With SCAN+rVV10, we obtain for Hf3Se2 (space group I4/mmm) a conventional cell volume (10 atoms) of 210.2 Å³.

With PBE+rVV10L, we obtain for Ta2Ru3Al3 (space group Pmmm) a conventional cell volume of 120.7 Å³ and a number of formula units Z of 1.

Calculations on I4BrCl (space group P1) with r2SCAN+D3(BJ) yield a conventional cell volume of 490.2 Å³ and a number of atoms in the cell of 12.

Calculations on NaSn (space group P4/mmm) with PET-OMAD-S (machine-learned potential) yield a conventional cell volume of 50.48 Å³ and a number of atoms in the cell of 2.

With mBEEF, we obtain for SrYAgSe3 (space group C2/m) a conventional cell volume (Z = 4) of 640.4 Å³.

With EAM (force field), we obtain for Ta2Mo5 (space group R-3m) a conventional cell volume (hexagonal axes) of 340.4 Å³ and a number of atoms in the cell of 21.

With PET-OMat-S (machine-learned potential), we obtain for La2Ge2Te (space group R-3m) a conventional cell volume (hexagonal axes) of 425.4 Å³, a number of atoms in the cell of 15 and a volume per atom of 28.36 Å³.

Calculations on Ir2GeB2 (space group I4/mmm) with DFT (PBEsol) yield a conventional cell volume (10 atoms) of 115.0 Å³.

With DFT (PBEsol), we obtain for SrMgZnCuSi2 (space group C2/m) a conventional cell volume (24 atoms) of 445.3 Å³.

Calculations on NbCo2Ni (space group P4/mmm) with r2SCAN meta-GGA yield a conventional cell volume (Z = 1) of 47.52 Å³.

With r2SCAN+rVV10, we obtain for NaLiPb2Cl6 (space group R3) a conventional cell volume (hexagonal axes) of 772.5 Å³ and a number of formula units Z of 3.

Calculations on Na2LiAs (space group P6_3/mmc) with r2SCAN meta-GGA yield a conventional cell volume of 171.8 Å³, a number of atoms in the cell of 8 and a volume per atom of 21.48 Å³.

Calculations on InB4PSb4 (space group I-4) with DFT (PBEsol) yield a conventional cell volume (Z = 2) of 374.0 Å³ and a volume per atom of 18.70 Å³.

With r2SCAN meta-GGA, we obtain for Ti6As2O (space group C2/m) a conventional cell volume (Z = 2) of 262.4 Å³.

With r2SCAN meta-GGA, we obtain for titania (space group P2_1/c) a conventional cell volume of 185.0 Å³, a number of atoms in the cell of 18 and a volume per atom of 10.28 Å³.

With MS-PBEl, we obtain for Sc3Au2Zn (space group P4/mmm) a conventional cell volume (6 atoms) of 115.7 Å³.

With PBE+U, we obtain for PbFCl (space group F-43m) a conventional cell volume (12 atoms) of 288.1 Å³ and a volume per atom of 24.01 Å³.

With DFT (PBEsol), we obtain for MgSn2As2 (space group R-3m) a conventional cell volume (hexagonal axes) of 354.6 Å³ and a number of atoms in the cell of 15.

With PET-OMat-S (machine-learned potential), we obtain for SnHg5S6 (space group P2/m) a conventional cell volume (12 atoms) of 270.9 Å³.

With DFT (PBE), we obtain for palladium diselenide (space group Pa-3) a conventional cell volume of 246.2 Å³, a number of formula units Z of 4 and a volume per atom of 20.52 Å³.

With r2SCAN meta-GGA, we obtain for La2RhB10 (space group Pbam) a conventional cell volume of 281.8 Å³, a number of formula units Z of 2 and a volume per atom of 10.84 Å³.

Calculations on thallium(I) arsenate (space group P6_3) with r2SCAN+rVV10 yield a conventional cell volume (16 atoms) of 314.7 Å³.

Calculations on W2S3Se (space group P3m1) with r2SCAN+rVV10 yield a conventional cell volume of 112.0 Å³, a number of formula units Z of 1 and a volume per atom of 18.67 Å³.

Calculations on clinopyroxene calcium magnesium metasilicate with rigid-ion Morse (force field) yield a conventional cell volume (40 atoms) of 450.9 Å³ and a volume per atom of 11.27 Å³.